formula & symmetry & method & result \\
\hline
TiZr$_{2}$Pb$_{3}$O$_{9}$ & P3m1 & r²SCAN shifted to the HSE06 gap & onset of direct absorption at 1 per μm 4.02 eV; calculated onset above band gap 0.01 eV; onset of direct absorption at 10 per μm 4.48 eV; direct absorption at 589 nm 0.00 per μm; efficiency of an ideal solar cell 0.5 μm thick by direct absorption 0.0 % \\
AgBaF$_{5}$ & P$\bar{1}$ & r²SCAN shifted to the HSE06 gap & onset of direct absorption at 1 per μm 3.06 eV; calculated onset above band gap 0.08 eV; onset of direct absorption at 10 per μm 3.83 eV; direct absorption at 589 nm 0.00 per μm; efficiency of an ideal solar cell 0.5 μm thick by direct absorption 3.7 % \\
GaHgNaF$_{6}$ & P$\bar{3}$1c & r²SCAN shifted to the HSE06 gap & onset of direct absorption at 1 per μm 5.77 eV; calculated onset above band gap 0.77 eV; onset of direct absorption at 10 per μm 6.51 eV; direct absorption at 589 nm 0.00 per μm; efficiency of an ideal solar cell 0.5 μm thick by direct absorption 0.0 % \\
CrScTeO$_{6}$ & P$\bar{3}$1c & r²SCAN+U shifted to the HSE06 gap & onset of direct absorption at 1 per μm 4.43 eV; calculated onset above band gap 0.31 eV; onset of direct absorption at 10 per μm 5.83 eV; direct absorption at 589 nm 0.00 per μm; efficiency of an ideal solar cell 0.5 μm thick by direct absorption 0.0 % \\
Li$_{2}$GeWO$_{6}$ & R3 & r²SCAN shifted to the HSE06 gap & onset of direct absorption at 1 per μm 4.36 eV; calculated onset above band gap 0.03 eV; onset of direct absorption at 10 per μm 4.98 eV; direct absorption at 589 nm 0.00 per μm; efficiency of an ideal solar cell 0.5 μm thick by direct absorption 0.0 % \\
BiCsGeO$_{4}$ & P2$_{1}$/m & r²SCAN shifted to the HSE06 gap + spin-orbit coupling & onset of direct absorption at 1 per μm 4.34 eV; calculated onset above band gap 0.04 eV; onset of direct absorption at 10 per μm 4.59 eV; direct absorption at 589 nm 0.00 per μm; efficiency of an ideal solar cell 0.5 μm thick by direct absorption 0.0 % \\
MgFe$_{3}$P$_{4}$O$_{14}$ & P2$_{1}$/c & r²SCAN+U shifted to the HSE06 gap & onset of direct absorption at 1 per μm 4.63 eV; calculated onset above band gap 1.07 eV; onset of direct absorption at 10 per μm 6.58 eV; direct absorption at 589 nm 0.00 per μm; efficiency of an ideal solar cell 0.5 μm thick by direct absorption 0.0 % \\
perovskite RhScO$_{3}$ & - & r²SCAN shifted to the HSE06 gap & onset of direct absorption at 1 per μm 3.03 eV; calculated onset above band gap 0.15 eV; onset of direct absorption at 10 per μm 3.39 eV; direct absorption at 589 nm 0.00 per μm; efficiency of an ideal solar cell 0.5 μm thick by direct absorption 4.5 % \\
TlK$_{3}$S$_{3}$ & C2/m & r²SCAN+rVV10 shifted to the HSE06 gap & onset of direct absorption at 1 per μm 2.91 eV; calculated onset above band gap 0.04 eV; onset of direct absorption at 10 per μm 3.33 eV; direct absorption at 589 nm 0.00 per μm; efficiency of an ideal solar cell 0.5 μm thick by direct absorption 5.7 % \\
C$_{7}$H$_{6}$ClNO$_{3}$S & P2$_{1}$/c & r²SCAN+rVV10 shifted to the HSE06 gap & onset of direct absorption at 1 per μm 2.98 eV; calculated onset above band gap 0.05 eV; onset of direct absorption at 10 per μm 3.31 eV; direct absorption at 589 nm 0.00 per μm; efficiency of an ideal solar cell 0.5 μm thick by direct absorption 4.4 % \\
Mn$_{4}$NiO$_{8}$ & C2/m & r²SCAN+U shifted to the HSE06 gap & onset of direct absorption at 1 per μm 3.36 eV; calculated onset above band gap 0.63 eV; onset of direct absorption at 10 per μm 3.73 eV; direct absorption at 589 nm 0.00 per μm; efficiency of an ideal solar cell 0.5 μm thick by direct absorption 1.9 % \\
CuBF$_{5}$ & P4/n & r²SCAN shifted to the HSE06 gap & onset of direct absorption at 1 per μm 4.98 eV; calculated onset above band gap 0.15 eV; direct absorption at 589 nm 0.00 per μm; efficiency of an ideal solar cell 0.5 μm thick by direct absorption 0.0 % \\
Sn$_{3}$CaCl$_{8}$ & R$\bar{3}$m & r²SCAN+rVV10 shifted to the HSE06 gap & onset of direct absorption at 1 per μm 3.83 eV; calculated onset above band gap 0.45 eV; onset of direct absorption at 10 per μm 4.15 eV; direct absorption at 589 nm 0.00 per μm; efficiency of an ideal solar cell 0.5 μm thick by direct absorption 0.2 % \\
PdBaO$_{3}$ & P6$_{3}$mc & r²SCAN shifted to the HSE06 gap & onset of direct absorption at 1 per μm 3.85 eV; calculated onset above band gap 0.52 eV; onset of direct absorption at 10 per μm 4.09 eV; direct absorption at 589 nm 0.00 per μm; efficiency of an ideal solar cell 0.5 μm thick by direct absorption 0.3 % \\
LaTl$_{2}$CsBr$_{6}$ & R3 & r²SCAN shifted to the HSE06 gap + spin-orbit coupling & onset of direct absorption at 1 per μm 4.68 eV; calculated onset above band gap 0.25 eV; onset of direct absorption at 10 per μm 4.88 eV; direct absorption at 589 nm 0.00 per μm; efficiency of an ideal solar cell 0.5 μm thick by direct absorption 0.0 % \\
BeZnSe$_{2}$ & P$\bar{4}$m2 & r²SCAN shifted to the HSE06 gap & onset of direct absorption at 1 per μm 3.54 eV; calculated onset above band gap 0.04 eV; onset of direct absorption at 10 per μm 4.46 eV; direct absorption at 589 nm 0.00 per μm; efficiency of an ideal solar cell 0.5 μm thick by direct absorption 1.0 % \\
Cs$_{4}$BrClF$_{2}$ & P2/m & r²SCAN+rVV10 shifted to the HSE06 gap & onset of direct absorption at 1 per μm 6.04 eV; calculated onset above band gap 0.17 eV; onset of direct absorption at 10 per μm 6.64 eV; direct absorption at 589 nm 0.00 per μm; efficiency of an ideal solar cell 0.5 μm thick by direct absorption 0.0 % \\